GGA-PBEsol predicts that tetragonal AgRh2Y3 (P4/mmm) (ε_biax = -1.5% in the (001) plane) has a strain component in the direction normal to (001) of 1.668 %.

r²SCAN predicts that tetragonal Al2In2CaBaTe8 (P422) (ε_biax = -3% in the (001) plane) has a strain component in the direction normal to (001) of 1.230 %.

r²SCAN gives tetragonal PbRh2Cr (I4/mmm) (ε_biax = +2% in the (001) plane) a strain component in the direction normal to (001) of -2.332 %.

r²SCAN predicts that tetragonal Al2CuTi2 (I4mm) (ε_biax = +1% in the (001) plane) has a strain component in the direction normal to (001) of -0.988 %.

r²SCAN gives tetragonal Cd3SnSe4 (I4/mmm) (ε_biax = -2% in the (001) plane) a strain component in the direction normal to (001) of 1.409 %.

r²SCAN predicts that tetragonal In5PAs4 (I-4m2) (ε_biax = +2.4% in the (001) plane) has a strain component in the direction normal to (001) of -2.668 %.

GGA-PBEsol gives tetragonal Co2FeGe (P4/mmm) (ε_biax = +0.8% in the (001) plane) a strain component in the direction normal to (001) of -1.140 %.